Calculated properties

When Mg3PAs (space group Cmme, No. 67) is calculated with PET-OMAD-S+D3(BJ) (machine-learned potential), the unit cell volume (20 atoms) is 429.7 Å³.